Computed values

| crystal | space group | system | theory | remark | result |
|---|---|---|---|---|---|
| Ga1 Mg2 Rh4 Sn1 | #123 | - | PBEsol with spin–orbit coupling | - | superconducting temperature at other mu star (0.10) 0.00 K; superconducting temperature at other mu star (0.16) 0.00 K |
| glassy O-Hf (33.3 at.% Hf, balance O) | - | niobium substituting for hafnium, site-averaged | DFT (r2SCAN) | the same calculation in HSE06 failed its lab check; a learned potential made the glass | transition level above valence band (+1/0) 3.06 eV; transition level above valence band (0/-1) 3.74 eV |